Computed values

- Ga3Al2P2Sb3 (space group R3m): MACE-MPA-0 (machine-learned potential) conventional cell volume (hexagonal axes) 770.8 Å³, number of formula units Z 3
- Hf3RhFe2Al3 (space group P-62m): r2SCAN+rVV10 unit-cell volume 140.7 Å³, number of atoms in the cell 9
- Sr₃Ca₃Ru₄O₁₄ (space group P1, #1): r2SCAN unit cell volume (24 atoms) 302.9 Å³
- Ba2AgAuO4 (space group P4/mmm): PBEsol conventional cell volume 145.1 Å³, number of atoms in the cell 8, volume per atom 18.13 Å³
- CaZn₂Pb₂ (space group P4/nmm, #129): AM05 unit-cell volume (Z = 2) 252.2 Å³
- C₇H₅CuN₆S (space group P2₁/c, #14): r2SCAN+rVV10 volume of the unit cell (Z = 4) 875.2 Å³
- Nd2Te3O12 (space group C2/c): r2SCAN cell volume V (Z = 4) 911.2 Å³
- LiInSe₂ (space group R3̄m, #166): r2SCAN conventional cell volume (hexagonal axes) 260.5 Å³, number of atoms in the cell 12